r2SCANh run on CaMgAuI₅ (space group C2/m) finished: total magnetic moment = 0.00 μB per formula unit
r2SCAN+U+rVV10 run on CdFeI₄ (space group I-4) finished: magnetic moment = 0.00 μB per formula unit
r2SCAN+rVV10 run on NaMnBi (space group P4/nmm) finished: magnetic moment = 0.00 μB per formula unit
HSE12 run on Ca₂CuF₈ (space group C2/m) (remark: other calculations of this phase find no net moment) finished: magnetic moment = 1.00 μB per formula unit
r²SCAN run on W₂OsB₂ (space group Immm) finished: net moment = 0.00 μB per formula unit
r²SCAN run on Hf₅Au₂Zn (space group P4/nmm) (remark: the magnetic order is undecided) finished: magnetic moment per formula unit = 0.54 μB
r²SCAN run on Ba₇Sr₂Ag₂ (space group Cm) finished: net magnetic moment per formula unit = 0.00 μB
r2SCAN+U run on Cu2MnO4 (space group I41/amd) finished: magnetic moment = 0.00 μB per formula unit